Calculated properties

Sn5Sb [P6/mmm]; r²SCAN; D(EF): 0.44 per eV per atom
HgAgRb2 [P21/m]; r²SCAN; width of the hyperbolic region: 0.22 eV; average interband ε₂ between 800 and 2500 nm: 6.5
AgCrTiS4 [P2/m]; r²SCAN; 46 component of the elastic stiffness tensor in Voigt notation: 4.3 GPa
Ga5InSrBa4 [P-6m2]; r²SCAN; Ga 4s orbital occupancy per atom: 1.2; normalized first moment of the occupied Ga 4s projected density of states about EF: -6.11 eV; Ga 4p orbital occupancy per atom: 2.5; normalized first moment of the occupied Ga 4p projected density of states about EF: -2.60 eV
FrPbBi [Imm2]; r²SCAN+rVV10; calculated bandgap energy: 0.5 eV
NbZnI4 [C2/m]; rVV10; lowest Γ-point phonon frequency excluding acoustic modes (imaginary reported as negative): 49.90 cm⁻¹
SnAlSc2C [P4/mmm]; r²SCAN; shear modulus: 68.3 GPa; tensile modulus: 170 GPa; Poisson ratio (ν): 0.24; ρ_calc: 4.82 g/cm^3; incompressibility K: 110 GPa; universal anisotropy index A^U: 0.35
MoSc2O6 [P321]; r²SCANh (remark: without LO-TO splitting); highest-frequency Γ mode without LO–TO splitting: 836 cm⁻¹